DFT results

compound & symmetry & system & theory & remark & result & experiment \\
\hline
Fe$_{2}$N$_{6}$Pu$_{3}$ & I4/mmm & - & r2SCAN & - & states at Fermi level with spin-orbit coupling 0.49 per eV per atom & - \\
CGa$_{2}$S & I$\bar{4}$2d & -3.6% biaxial strain in the (100) plane, other dimensions held & HSE06 & - & calculated smallest direct gap 2.273 eV & - \\
CaGeZn & P$\bar{6}$m2 & - & HSE06 + SOC & - & undoped Seebeck coefficient (300 K) -13 μV/K; undoped Seebeck coefficient (600 K) -10 μV/K & - \\
AlPd$_{5}$Ti$_{4}$ & Pmmm & - & r2SCAN & metallic, and in good metals electrons carry most of the heat & bulk over shear modulus 2.74; longitudinal sound speed 5.46 km/s; transverse sound speed 2.70 km/s; mean sound speed 3.03 km/s; Debye temperature 364 K; minimum lattice thermal conductivity 0.98 W/(m K) & - \\
Ge$_{0.4375}$Si$_{0.5625}$/Ge, strained to Ge (001) & - & - & HSE06 + SOC & - & electron barrier from the first layer into the second 0.395 eV; hole barrier from the first layer into the second -0.319 eV; calculated first layer's gap 0.640 eV; calculated second layer's gap 0.716 eV & - \\
Ge$_{2}$PV$_{6}$ & P$\bar{6}$2m & - & r2SCAN & - & magnetic moment 0.15 μB per atom & - \\
IrP2 & P21/c & S on P's site, site 4e at 0.34 0.62 0.13 & HSE06 & further charges may be stable & transition level above valence band (+1/0) 1.14 eV; transition level below conduction band (+1/0) 0.03 eV & - \\
Cu$_{2}$LaO$_{4}$S$_{2}$Sb$_{2}$ & I4/mmm & - & r2SCAN+rVV10 & - & calculated band gap with spin-orbit coupling 0.00 eV & - \\
Co3GaIn3 & R-3m & - & r2SCAN & - & magnetic moment 0.23 μB per atom & - \\
Fe(110) on ZrO2(−111) (baddeleyite structure) & - & - & r2SCAN+rVV10 & - & spacing 1.43 Å & - \\
B1 AlN & - & - & GW (G0W0 from r2SCAN) & - & calculated band gap 6.89 eV & AlN (phase not stated): band gap = 6.2 eV (298 K, second group's measurement, ±0.1 eV, optical absorption) \\
Pt$_{3}$RhSi$_{4}$ & Pm & - & r2SCAN & - & mean interband ε2 from 800 to 2500 nm 6.6 & - \\